- Sn2Pb2Ba3Ge2 (P-1): HSE06 with spin-orbit coupling band gap by HSE06 with spin-orbit coupling 0.08 eV, inversion energy by HSE06 (negative if inverted) -2.06 eV
- PbGa6ZnAs8 (F-43m): HSE06 with spin-orbit coupling band gap by HSE06 with spin-orbit coupling 0.00 eV, inversion energy by HSE06 (negative if inverted) -0.18 eV